rhombohedral Sn₂Cu₃Ag₃ (space group #160)
functional: PET-OMat-S (machine-learned potential)
cell volume V (hexagonal axes, 24 atoms): 409.4 Å³

orthorhombic Ni₂FeV (space group #47)
functional: r2SCAN
cell volume V: 45.32 Å³
number of formula units Z: 1

cubic BaSeO₄ (space group #216)
functional: SevenNet-l3i5 (machine-learned potential)
cell volume V (24 atoms): 453.1 Å³
volume per atom: 18.88 Å³

orthorhombic PtNi₂O₄ (space group #65)
functional: r2SCAN+U
cell volume V (14 atoms): 152.6 Å³